Computed values

| Compound | Functional | Remark | Electron barrier [eV] | Hole barrier [eV] |
|---|---|---|---|---|
| Si(111)–WSi2 interface, with segregated O | r2SCAN with HSE06 band edges | this method failed its lab check | 0.44 | 0.68 |
| InTe(111)/MgPSe3(0001) interface | r2SCAN+rVV10 with HSE06 band edges | this method failed a lab check: a barrier's change between two metals on one substrate | 0.45 | 2.55 |
| Au(100)/NdSe2(100) interface | r2SCAN+rVV10 with HSE06 band edges | this method failed a lab check: a barrier's change between two metals on one substrate; 4f levels left out | -0.16 | 0.60 |
| BAs(001)–Tl interface | r2SCAN with HSE06 band edges | this method failed a lab check: a barrier's change between two contacts on one III–V crystal; this method failed a lab check: a barrier's change between two nitrides or other such compounds on Si or Ge | 1.59 | 0.17 |
| YGe(010)/CuBSe2(110) interface | r2SCAN+rVV10 with HSE06 band edges | this method failed a lab check: a barrier's change between two metals on one substrate | 1.56 | 0.79 |
| InAs(110)–Ti interface | r2SCAN with HSE06 band edges | this method failed a lab check: a barrier's change between two contacts on one III–V crystal; this method failed a lab check: a barrier's change between two nitrides or other such compounds on Si or Ge | -0.386 | 0.635 |
| NiAl(110)/KBr(110) interface, lattice match 3 | r2SCAN+rVV10 with HSE06 band edges | this method failed a lab check: a barrier's change between two metals on one substrate | 2.58 | 2.93 |
| CoSi(100)/Ca4P2O(001) interface | r2SCAN+rVV10 with HSE06 band edges | this method failed a lab check: a barrier's change between two metals on one substrate | 0.698 | 1.34 |
| IrO2(110)/hexagonal BN(0001) interface | r2SCAN+rVV10 with HSE06 band edges | this method failed a lab check: a barrier's change between two metals on one substrate | 4.47 | 1.05 |
| Pnnm CuSe2(010) on Fddd Sc2S3(001) | r2SCAN+rVV10 with HSE06 band edges | this method failed a lab check: a barrier's change between two metals on one substrate | 0.83 | 1.11 |
| Ni3Sn4 on α-Ga2O3(0001) | r2SCAN with HSE06 band edges | this method failed its lab check | 1.42 | 3.20 |
| AlAs(110)–W interface | r2SCAN with HSE06 band edges | this method failed a lab check: a barrier's change between two contacts on one III–V crystal; this method failed a lab check: a barrier's change between two nitrides or other such compounds on Si or Ge | 0.576 | 1.42 |
| Hf(0001)/cubic C(111) interface, lattice match 3 | r2SCAN+rVV10 with HSE06 band edges | this method failed a lab check: a barrier's change between two metals on one substrate | 4.09 | 1.22 |
| Pmmn Ag3Sn(001) on P-3m1 Ge2Sb2Te5(0001) | r2SCAN+rVV10 with HSE06 band edges | this method failed a lab check: a barrier's change between two metals on one substrate | -0.0571 | 0.390 |
| c-BN(001)–CrB interface | r2SCAN with HSE06 band edges | this method failed its lab check | 3.35 | 2.43 |
| Lu3Si5 on diamond(001) | r2SCAN with HSE06 band edges | this method failed its lab check | 4.24 | 1.06 |
| Si(110)–Ag3Sn interface | r2SCAN with HSE06 band edges | this method failed its lab check | 0.67 | 0.45 |
| Si(111)–Be4B interface | r2SCAN with HSE06 band edges | this method failed its lab check | 0.37 | 0.75 |
| TiSi2(001) (Cmcm)/PdS(110) interface | r2SCAN+rVV10 with HSE06 band edges | this method failed a lab check: a barrier's change between two metals on one substrate | -0.103 | 0.985 |
| Ta2B on diamond(111) | r2SCAN with HSE06 band edges | this method failed its lab check | 4.11 | 1.19 |
| 6H-SiC(0001)–Pd3P interface | r2SCAN with HSE06 band edges | this method failed its lab check | 1.25 | 1.66 |
| LaBi(100)/cubic GeTe(100) interface | r2SCAN+rVV10 with HSE06 band edges | this method failed a lab check: a barrier's change between two metals on one substrate | 0.38 | -0.09 |
| MoSi2(001)/BaWO4(001) interface | r2SCAN+rVV10 with HSE06 band edges | this method failed a lab check: a barrier's change between two metals on one substrate | 1.53 | 4.68 |
| LaSn3(110)/tetragonal BaTiO3(110) interface | r2SCAN+rVV10 with HSE06 band edges | this method failed a lab check: a barrier's change between two metals on one substrate | 0.0371 | 3.25 |
| R-3m Ti5Al2C3(0001) on R-3m KErS2(0001) | r2SCAN+rVV10 with HSE06 band edges | this method failed a lab check: a barrier's change between two metals on one substrate; 4f levels left out | 2.93 | 0.27 |
| Pd3Sn(100)/AlSb(100) interface | r2SCAN+rVV10 with HSE06 band edges | this method failed a lab check: a barrier's change between two metals on one substrate | 1.27 | 0.288 |
| Ti2GaN(0001)/CsCl(110) interface | r2SCAN+rVV10 with HSE06 band edges | this method failed a lab check: a barrier's change between two metals on one substrate | 1.60 | 4.99 |
| P42/n Hf3Ge(110) on R3m MoS2(0001) | r2SCAN+rVV10 with HSE06 band edges | this method failed a lab check: a barrier's change between two metals on one substrate | 0.63 | 0.78 |
| NbZn3 on AlN(000-1) | r2SCAN with HSE06 band edges | this method failed its lab check | 3.48 | 2.13 |
| Dy on AlGaAs2(001) | r2SCAN with HSE06 band edges | this method failed a lab check: a barrier's change between two contacts on one III–V crystal; this method failed a lab check: a barrier's change between two nitrides or other such compounds on Si or Ge; 4f levels left out | 0.48 | 1.25 |
| NbP(103)/Ta2O5(110) interface | r2SCAN+rVV10 with HSE06 band edges | this method failed a lab check: a barrier's change between two metals on one substrate | 1.71 | 2.98 |
| hexagonal C(0001)/La2Pd2O5(100) interface | r2SCAN+rVV10 with HSE06 band edges | this method failed a lab check: a barrier's change between two metals on one substrate | 1.93 | 0.93 |